| compound | symmetry | theory | result |
|---|---|---|---|
| Ba24LiSb6I29 | #8 | DFT-r2SCAN | cell volume V (120 atoms) 6217 Å³; volume per atom 51.81 Å³ |
| cinnabar-type HgSe | - | r²SCAN+rVV10 | cell volume V (Z = 3) 156.7 Å³; volume per atom 26.12 Å³ |
| ReBaH9 | #194 | DFT-PBE | cell volume V (22 atoms) 231.7 Å³; volume per atom 10.53 Å³ |
| Sr2PtAgAs2 | P-6m2 | PET-OMat-S (machine-learned potential) | cell volume V 149.6 Å³; number of formula units Z 1 |
| La5YP2S4 | P1 | DFT-r2SCAN | cell volume V (12 atoms) 306.1 Å³ |
| Lu3YS8 | #1 | DFT-PBEsol | cell volume V (12 atoms) 254.4 Å³; volume per atom 21.20 Å³ |
| SnS2 | Fd-3m | PET-OMat-S+D3(BJ) (machine-learned potential) | cell volume V (Z = 16) 1104 Å³; volume per atom 22.99 Å³ |
| AlNi2Cu2 | R-3m | DFT-PBEsol | cell volume V (hexagonal axes) 172.1 Å³; number of formula units Z 3 |
| Mn5O8 | C2/m | r²SCAN+U | cell volume V 275.3 Å³; number of formula units Z 2 |
| OsCu2Na3O6 | #12 | DFT-r2SCAN | cell volume V (Z = 2) 258.5 Å³ |
| Mn4CrTi3 | #123 | PET-OMat-S (machine-learned potential) | cell volume V 101.9 Å³; number of formula units Z 1 |
| Sn2SSe | #166 | PET-MAD-S 1.6 (machine-learned potential) | cell volume V (hexagonal axes) 312.4 Å³; number of atoms in the cell 12 |